DFT results

TlPrTe2 in R-3m, rhombohedral
functional: r²SCAN + SOC
remark: The undoped crystal's own electrons and holes change the coefficient by 10 μV/K or more up to 10¹⁸ per cm³ at 900 K, and the second set's often at heavier doping and lower temperature too. Those values hang on the gap, and on giving electrons and holes the same relaxation time. r2SCAN usually makes a gap too narrow. In the DFT code and without spin-orbit coupling, HSE06 gives these bands a gap of 0.95 eV
undoped conductivity σ along lattice vector a divided by scattering time τ at 600 K: 0.012 ×10¹⁸ per Ω m s
undoped conductivity σ along lattice vector a divided by scattering time τ at 900 K: 0.18 ×10¹⁸ per Ω m s
relaxation-time-normalized electrical conductivity of the undoped crystal parallel to the c axis at 600 K: 0.0084 ×10¹⁸ per Ω m s
relaxation-time-normalized electrical conductivity of the undoped crystal parallel to the c axis at 900 K: 0.12 ×10¹⁸ per Ω m s

AgAuAl2O4 in P-6m2, hexagonal
functional: r²SCAN + SOC
remark: The undoped crystal's own electrons and holes change the coefficient by 10 μV/K or more up to 10¹⁸ per cm³ at 600 K and up to 10¹⁹ at 900 K, and the second set's often at heavier doping and lower temperature too. Those values hang on the gap, and on giving electrons and holes the same relaxation time. r2SCAN usually makes a gap too narrow. HSE06 gives these bands a gap of 1.36 eV
σ/τ (undoped, 600 K): 0.022 ×10¹⁸ per Ω m s
σ/τ (undoped, 900 K): 0.30 ×10¹⁸ per Ω m s

K2PtC2 in P-3m1, trigonal
functional: r²SCAN + SOC
remark: The undoped crystal's own electrons and holes change the coefficient by 10 μV/K or more up to 10¹⁸ per cm³ at 600 K and up to 10¹⁹ at 900 K, and the second set's often at heavier doping and lower temperature too. Those values hang on the gap, and on giving electrons and holes the same relaxation time. r2SCAN usually makes a gap too narrow. HSE06 gives these bands a gap of 1.32 eV
σ/τ (undoped, 600 K): 0.015 ×10¹⁸ per Ω m s
σ/τ (undoped, 900 K): 0.30 ×10¹⁸ per Ω m s

BiScSe3 in P21/m, monoclinic
functional: HSE06 + SOC
σ/τ (undoped, 600 K): 0.0015 ×10¹⁸ per Ω m s
σ/τ (undoped, 900 K): 0.037 ×10¹⁸ per Ω m s

ZnGaAsS in R3m
functional: HSE06 + SOC
σ/τ (undoped, 900 K): 3.8e-05 ×10¹⁸ per Ω m s

half-Heusler LiInSn in F-43m, cubic
functional: HSE06 + SOC
σ/τ (undoped, 300 K): 18 ×10¹⁸ per Ω m s
σ/τ (undoped, 600 K): 22 ×10¹⁸ per Ω m s
σ/τ (undoped, 900 K): 29 ×10¹⁸ per Ω m s

NbSe2Br2 in P-1, triclinic
functional: HSE06 + SOC
largest principal value of the undoped σ/τ tensor at 900 K: 0.00019 ×10¹⁸ per Ω m s
undoped σ/τ along the second-best conducting axis at 900 K: 0.00012 ×10¹⁸ per Ω m s
undoped σ/τ along the least conducting axis at 900 K: 6.1e-05 ×10¹⁸ per Ω m s

IrGa3 in P42/mnm, tetragonal
functional: r²SCAN + SOC
remark: The undoped crystal's own electrons and holes change the coefficient by 10 μV/K or more up to 10²⁰ per cm³ at 300 K, up to 10²⁰ at 600 K and up to 10²¹ at 900 K, and the second set's often at heavier doping and lower temperature too. Those values, of which some even have their sign reversed, hang on the gap, and on giving electrons and holes the same relaxation time. HSE06 gives these bands no gap
undoped conductivity σ along lattice vector a divided by scattering time τ at 300 K: 1.0 ×10¹⁸ per Ω m s
undoped conductivity σ along lattice vector a divided by scattering time τ at 600 K: 2.9 ×10¹⁸ per Ω m s
undoped conductivity σ along lattice vector a divided by scattering time τ at 900 K: 5.8 ×10¹⁸ per Ω m s
relaxation-time-normalized electrical conductivity of the undoped crystal parallel to the c axis at 300 K: 1.9 ×10¹⁸ per Ω m s
relaxation-time-normalized electrical conductivity of the undoped crystal parallel to the c axis at 600 K: 6.2 ×10¹⁸ per Ω m s
relaxation-time-normalized electrical conductivity of the undoped crystal parallel to the c axis at 900 K: 13 ×10¹⁸ per Ω m s

beta-MoGe2 in I4/mmm
functional: r²SCAN + SOC
remark: The undoped crystal's own electrons and holes change the coefficient by 10 μV/K or more up to 10²⁰ per cm³ at 300 K, up to 10²¹ at 600 K and up to 10²¹ at 900 K, and the second set's often at heavier doping and lower temperature too. Those values, of which some even have their sign reversed, hang on the overlap, and on giving electrons and holes the same relaxation time. HSE06 gives these bands no gap
undoped conductivity σ along lattice vector a divided by scattering time τ at 300 K: 80 ×10¹⁸ per Ω m s
undoped conductivity σ along lattice vector a divided by scattering time τ at 600 K: 85 ×10¹⁸ per Ω m s
undoped conductivity σ along lattice vector a divided by scattering time τ at 900 K: 94 ×10¹⁸ per Ω m s
relaxation-time-normalized electrical conductivity of the undoped crystal parallel to the c axis at 300 K: 130 ×10¹⁸ per Ω m s
relaxation-time-normalized electrical conductivity of the undoped crystal parallel to the c axis at 600 K: 140 ×10¹⁸ per Ω m s
relaxation-time-normalized electrical conductivity of the undoped crystal parallel to the c axis at 900 K: 160 ×10¹⁸ per Ω m s

BiRuSe in P21/c, monoclinic
functional: r²SCAN + SOC
remark: The undoped crystal's own electrons and holes change the coefficient by 10 μV/K or more up to 10¹⁹ per cm³ at 600 K and up to 10²⁰ at 900 K, and the second set's often at heavier doping and lower temperature too. Those values, of which some even have their sign reversed, hang on the gap, and on giving electrons and holes the same relaxation time. r2SCAN usually makes a gap too narrow. HSE06 gives these bands a gap of 0.80 eV
σ/τ (undoped, 300 K): 0.00060 ×10¹⁸ per Ω m s
σ/τ (undoped, 600 K): 0.14 ×10¹⁸ per Ω m s
σ/τ (undoped, 900 K): 1.1 ×10¹⁸ per Ω m s

InAlSe2 in C2/c
functional: r²SCAN + SOC
remark: The undoped crystal's own electrons and holes change the coefficient by 10 μV/K or more up to 10¹⁸ per cm³ at 600 K and up to 10¹⁹ at 900 K, and the second set's often at heavier doping and lower temperature too. Those values, of which some even have their sign reversed, hang on the gap, and on giving electrons and holes the same relaxation time. r2SCAN usually makes a gap too narrow. HSE06 gives these bands a gap of 0.56 eV
undoped σ/τ along the least conducting axis at 300 K: 0.00085 ×10¹⁸ per Ω m s
undoped σ/τ along the least conducting axis at 600 K: 0.082 ×10¹⁸ per Ω m s
undoped σ/τ along the least conducting axis at 900 K: 0.47 ×10¹⁸ per Ω m s